Simulation summary

r2SCAN+rVV10 run on CoGa (110) [Pm-3m]/Sm2O2Se (01-11) [P-3m1] interface finished: shortest nearest-neighbor distance across the interface = 1.95 Å, interface dipole potential step ΔV = 1.37 eV
r2SCAN+rVV10 run on Li (100) [Im-3m]/MgV2O6 (10-1) [C2/m] interface finished: shortest nearest-neighbor distance across the interface = 1.74 Å, interface dipole potential step ΔV = -2.07 eV
r2SCAN+rVV10 run on Sr3SnO (100) [Pm-3m]/Bi2Te3 (0001) [R-3m] interface finished: shortest nearest-neighbor distance across the interface = 3.09 Å
r2SCAN+rVV10 run on La2SiO5 (10-1) [P2_1/c]/Si (111) [Fd-3m] interface, fit 2 finished: shortest nearest-neighbor distance across the interface = 1.71 Å